Calculated properties

| Compound | Symmetry | Method | Result |
|---|---|---|---|
| triclinic Na₂AgPdF₆ | P1 | r²SCAN shifted to the HSE06 gap | refractive index in the long-wavelength limit 1.96; optical dielectric constant 3.84; index of refraction n for 589 nm light 2.51; double refraction at long wavelengths 0.249; birefringence at a wavelength of 589 nm 0.428; photon energy at which the direct absorption coefficient reaches 1 μm⁻¹ 1.89 eV |
| double perovskite Ca₃OsO₆ | - | r²SCAN shifted to the HSE06 gap | refractive index in the long-wavelength limit 2.82; optical dielectric constant 7.96; double refraction at long wavelengths 0.885; birefringence at a wavelength of 589 nm 2.633; photon energy at which the direct absorption coefficient reaches 1 μm⁻¹ 1.45 eV |